crystal  symmetry  theory  result
CsLiZrBr₆  P3̄1c  r2SCAN+rVV10  highest NQR line (Br) 50.4 MHz
Li₂SeBr₆  P3̄1m  r2SCAN+rVV10  highest NQR line (Br) 173 MHz
SrCaGa2Al2  P-3m1  DFT (r2SCAN)  highest NQR line (Al) 2.72 MHz
Cs2AgSbBr6 double perovskite  Fm-3m  r2SCAN+rVV10  highest NQR line (Br) 113 MHz
SrMgSb₂  Pnma  r2SCAN+rVV10  highest NQR line (Mg) 0.087 MHz